La8PtGe5 in No. 82 by r2SCAN meta-GGA => density 6.77 g/cm^3, energy above the lowest-energy combination of other phases 29 meV per atom, E_coh per atom 5.01 eV per atom, DOS(EF) 0.28 per eV per atom